First-principles data

InPtBa2O6 (space group No. 166) was studied in r2SCAN, where its electrons per atom (filled shells, In 5p) equals 0.7, its band centre from the Fermi level (filled shells, In 5p) equals -4.07 eV, its electrons per atom (filled shells, O 2p) equals 5.0 and its band centre from the Fermi level (filled shells, O 2p) equals -2.56 eV.
Within r2SCAN+rVV10, BiRb (space group No. 14) is found to have an electrons per atom (filled shells, Rb 4p) of 6.0, a band centre from the valence band top (filled shells, Rb 4p) of -12.25 eV, an electrons per atom (filled shells, Bi 6s) of 1.8, a band centre from the valence band top (filled shells, Bi 6s) of -10.23 eV, an electrons per atom (filled shells, Bi 6p) of 3.8 and a band centre from the valence band top (filled shells, Bi 6p) of -1.63 eV.
Within r2SCAN+U, Ba3SrCo4O12 (space group Pmm2) is found to have an electrons per atom (filled shells, Ba 5p) of 5.9, a band centre from the valence band top (filled shells, Ba 5p) of -10.76 eV, an electrons per atom (filled shells, Co 3d) of 6.9, a band centre from the valence band top (filled shells, Co 3d) of -3.69 eV, an electrons per atom (filled shells, O 2p) of 5.0 and a band centre from the valence band top (filled shells, O 2p) of -2.57 eV.
Within r2SCAN, Y2AuGa2 (space group C2/m) is found to have an electrons per atom (filled shells, Ga 4p) of 2.5 and a band centre from the Fermi level (filled shells, Ga 4p) of -2.26 eV.
RhRuTa6 (space group No. 139) was studied in r2SCAN, where its electrons per atom (filled shells, Ta 5d) equals 3.9, its band centre from the Fermi level (filled shells, Ta 5d) equals -2.53 eV, its electrons per atom (filled shells, Ru 4d) equals 7.3, its band centre from the Fermi level (filled shells, Ru 4d) equals -3.20 eV, its electrons per atom (filled shells, Rh 4d) equals 8.2 and its band centre from the Fermi level (filled shells, Rh 4d) equals -3.66 eV.
GaCdTlF6 (space group No. 74) was studied in r2SCAN, where its electrons per atom (filled shells, Ga 4s) equals 0.4, its band centre from the valence band top (filled shells, Ga 4s) equals -6.06 eV, its electrons per atom (filled shells, Ga 4p) equals 0.6, its band centre from the valence band top (filled shells, Ga 4p) equals -3.90 eV, its electrons per atom (filled shells, F 2p) equals 5.6 and its band centre from the valence band top (filled shells, F 2p) equals -2.37 eV.
GaIr2Ti3 (space group No. 123) was studied in r2SCAN, where its electrons per atom (filled shells, Ti 3d) equals 2.8, its band centre from the Fermi level (filled shells, Ti 3d) equals -2.39 eV, its electrons per atom (filled shells, Ir 5d) equals 7.9, its band centre from the Fermi level (filled shells, Ir 5d) equals -3.63 eV, its electrons per atom (filled shells, Ga 4s) equals 1.2 and its band centre from the Fermi level (filled shells, Ga 4s) equals -6.74 eV.
Within r2SCAN, Ir6MnCr5 (space group No. 71) is found to have an electrons per atom (filled shells, Cr 3d) of 5.0, a band centre from the Fermi level (filled shells, Cr 3d) of -2.04 eV, an electrons per atom (filled shells, Mn 3d) of 5.6, a band centre from the Fermi level (filled shells, Mn 3d) of -2.79 eV, an electrons per atom (filled shells, Ir 5d) of 7.9 and a band centre from the Fermi level (filled shells, Ir 5d) of -3.23 eV.
AlPtU (space group No. 189) was studied in r2SCAN, where its electrons per atom (filled shells, U 6d) equals 2.8, its band centre from the Fermi level (filled shells, U 6d) equals -3.09 eV, its electrons per atom (filled shells, U 5f) equals 2.9, its band centre from the Fermi level (filled shells, U 5f) equals -0.78 eV, its electrons per atom (filled shells, Pt 5d) equals 8.7 and its band centre from the Fermi level (filled shells, Pt 5d) equals -4.31 eV.
Within r2SCAN, In3Ni12Ta (space group No. 123) is found to have an electrons per atom (filled shells, In 5p) of 2.5 and a band centre from the Fermi level (filled shells, In 5p) of -4.04 eV.
MnSc3B7 (space group No. 63) was studied in r2SCAN, where its electrons per atom (filled shells, Sc 3d) equals 1.8, its band centre from the Fermi level (filled shells, Sc 3d) equals -2.85 eV, its electrons per atom (filled shells, Mn 3d) equals 5.7, its band centre from the Fermi level (filled shells, Mn 3d) equals -2.71 eV, its electrons per atom (filled shells, B 2p) equals 2.6 and its band centre from the Fermi level (filled shells, B 2p) equals -4.33 eV.
Pd4MoTi5 (space group No. 123) was studied in r2SCAN, where its electrons per atom (filled shells, Ti 3d) equals 2.8, its band centre from the Fermi level (filled shells, Ti 3d) equals -1.98 eV, its electrons per atom (filled shells, Mo 4d) equals 5.5, its band centre from the Fermi level (filled shells, Mo 4d) equals -1.78 eV, its electrons per atom (filled shells, Pd 4d) equals 9.2 and its band centre from the Fermi level (filled shells, Pd 4d) equals -4.08 eV.